DFT results

At the GGA-PBEsol level, ordered K₀.₅Li₀.₅TaO₃ in Pmm2 shows a conventional cell volume of 125.3 Å³ and a number of atoms in the cell of 10.